Simulation summary

crystal  space group  functional  result
Y$_5$ScS$_6$  C2/m  r²SCAN  volume of the unit cell 493.2 Å³; number of atoms in the cell 24
alpha-Ti  -  r²SCAN  volume of the unit cell 34.61 Å³; number of atoms in the cell 2
Ba$_3$ZrSn$_2$O$_9$  P4/mmm  GGA-PBE  volume of the unit cell (15 atoms) 221.5 Å³
Ti$_3$NbN$_4$  R3m  r²SCAN  volume of the unit cell (hexagonal axes) 236.6 Å³; number of atoms in the cell 24; volume per atom 9.860 Å³